Computed values

Crystal, Space group, Theory, Result
GaAlPSb, P2221, PBEsol, unit cell volume 194.2 Å³; number of atoms in the cell 8; volume per atom 24.27 Å³
InAlSb2, P-4m2, PBE+D3(BJ), cell volume V (4 atoms) 128.4 Å³; volume per atom 32.10 Å³
TiMo3SSe7, Pm, rev-vdW-DF2, unit-cell volume 244.9 Å³; number of formula units Z 1
LiLaYTiO5Cl, P4/nmm, r²SCAN+rVV10, unit-cell volume (20 atoms) 276.8 Å³; volume per atom 13.84 Å³